Calculated properties

BaRuO4 (space group P21) was studied in DFT-r2SCAN, where its magnetic moment equals 0.00 μ_B/atom.
LiSbO3 (space group C2/m) was studied in DFT-HSE06, where its magnetic moment equals 0.00 μ_B/atom.
L10 TiGa (on the lattice of TiAl) was studied in DFT-PBE, where its magnetic moment equals 0.00 μ_B/atom.
Within r²SCAN+rVV10, Rb2GeTe2Se (space group C2/m) is found to have a magnetic moment of 0.00 μ_B/atom.